We ran DFT (r2SCAN) on OsBa2RbO6 [#14] and found that its plasma frequency is 0.58 eV, its rms Fermi velocity is 1.10 ×10⁵ m/s, its resistivity times mean free path is 174 ×10⁻¹⁶ Ω m², its lowest plasma frequency is 0.54 eV, its highest plasma frequency is 0.62 eV and its resistivity times mean free path along best axis is 161 ×10⁻¹⁶ Ω m².

When Al6Mo [#63] is calculated with DFT (r2SCAN), the plasma frequency is 3.31 eV, the rms Fermi velocity is 4.41 ×10⁵ m/s, the resistivity times mean free path is 21.7 ×10⁻¹⁶ Ω m², the lowest plasma frequency is 3.00 eV, the highest plasma frequency is 3.70 eV and the resistivity times mean free path along best axis is 16.6 ×10⁻¹⁶ Ω m².